Q: What does r2SCAN+rVV10 give for C12H11NO3 in P-1?
A: The cell volume V is 480.1 Å³ and the number of formula units Z is 2.

Q: What does HSE06+D3 give for C2H8AtN in C2/m, monoclinic?
A: The cell volume V is 568.6 Å³ and the number of formula units Z is 4.

Task: estimate the PET-MAD-S 1.6 (machine-learned potential) result for Hg3Zn3Se5Te in C2/m, monoclinic.
Answer: cell volume V 551.1 Å³ and number of formula units Z 2

Task: estimate the PET-OMAD-S (machine-learned potential) result for Cs2MgBr4 in I4/mmm.
Answer: cell volume V (14 atoms) 498.7 Å³ and volume per atom 35.62 Å³

Q: What does r²SCAN give for Rh2Ni3Co2 in C2/m, monoclinic?
A: The cell volume V is 164.6 Å³ and the number of atoms in the cell is 14.

Task: estimate the GGA-PBEsol result for CoRh3Bi4P4 in P1.
Answer: cell volume V 225.6 Å³ and number of formula units Z 1

Q: What does r²SCAN give for full-Heusler GaZrNi2?
A: The cell volume V is 222.9 Å³ and the number of formula units Z is 4.

Q: What does r²SCAN give for InLaS3 in P21/m, monoclinic?
A: The cell volume V (Z = 2) is 239.8 Å³ and the volume per atom is 23.98 Å³.

Q: What does AM05 give for Al5W in R32, rhombohedral?
A: The cell volume V (hexagonal axes, 18 atoms) is 271.7 Å³.

Q: What does HSE give for Mo5WC6 in P-6m2, hexagonal?
A: The cell volume V (Z = 1) is 121.8 Å³.

Task: estimate the r2SCAN0 result for calcium oxide.
Answer: cell volume V (Z = 4) 109.2 Å³

Task: estimate the revTPSS result for PtTiSi in F-43m, cubic.
Answer: cell volume V (12 atoms) 199.9 Å³

Task: estimate the MACE-MPA-0 (machine-learned potential) result for ScInN2 in R-3m.
Answer: cell volume V (hexagonal axes) 146.1 Å³, number of formula units Z 3 and volume per atom 12.17 Å³

Task: estimate the MACE-MPA-0 (machine-learned potential) result for Ni2Co2Fe in R3m, rhombohedral.
Answer: cell volume V (hexagonal axes) 167.5 Å³ and number of formula units Z 3

Q: What does BEEF-vdW give for L12 Fe3Pt in Pm-3m?
A: The cell volume V (4 atoms) is 52.85 Å³ and the volume per atom is 13.21 Å³.

Task: estimate the HSEsol result for cadmium silicon phosphide in Pna21, orthorhombic.
Answer: cell volume V (16 atoms) 333.1 Å³